Calculated properties

Within r²SCAN+rVV10, C32H20N4 (P-1, triclinic) is found to have a ΔE_hull of 232 meV/atom, a cohesive energy of the solid of 5.50 eV/atom and a density ρ of 1.36 g/cm^3.
Within r2SCAN, sodium gallium sulfide (Na4Ga2S5) (P21/c, monoclinic) is found to have a ΔE_hull of 0.0 meV/atom, a cohesive energy of the solid of 3.46 eV/atom and a density ρ of 2.69 g/cm^3.
C21H14NOP (P21, monoclinic) was studied in r²SCAN+rVV10, where its ΔE_hull equals 221 meV/atom, its cohesive energy of the solid equals 5.42 eV/atom and its density ρ equals 1.39 g/cm^3.
PtC4N2H16Cl6 (Immm, orthorhombic) was studied in r²SCAN+rVV10, where its ΔE_hull equals 74 meV/atom, its cohesive energy of the solid equals 3.62 eV/atom, its density ρ equals 2.17 g/cm^3 and its E_form (SOC) equals -0.459 eV/atom.